First-principles data

At the DFT (r2SCAN) level, La2Si3O9 (C2/m) shows an average Bader charge of La of 2.24 e, an average Bader charge of Si of 3.31 e and an average Bader charge of O of -1.60 e. According to r²SCAN with HSE06 band edges, a F substitutional on O in ilmenite-type zinc metagermanate (under the most favorable growth conditions for the defect) has an energy of formation for net charge +1 with the electron chemical potential at the VBM of -2.70 eV and an energy of formation for net charge 0 with the electron chemical potential at the VBM of 1.70 eV. At the r²SCAN+U level, RuNiAgF6 (P-31c) shows a volume per atom of 14 Å³ per atom. At the DFT (r2SCAN) level, Ag6GdO8Cl (Fm-3m) shows a total magnetic moment per atom of 0.4 μ_B/atom.